{"compound": "Heusler MnCo2Sb", "method": "DFT-LDA", "heat of formation [eV per atom]": 0.01}
{"compound": "Bi2Te3", "space_group": "P-3m1", "experiment": "Bi2Te3 (tellurobismuthite, R-3m): band gap 0.15 eV", "method": "HSE06 hybrid DFT", "theoretical band gap [eV]": 1.02}